Calculations on CrB-type scandium monosilicide (temp. 600 K) with DFT-r2SCAN yield a frequency below which heat is carried (50%) of 136 cm-1 and a frequency below which heat is carried (90%) of 220 cm-1.
Calculations on ErBi₂O₄Br in P4/mmm (temp. 600 K) with DFT-r2SCAN yield a frequency below which heat is carried (50%) of 58 cm-1 and a frequency below which heat is carried (90%) of 317 cm-1.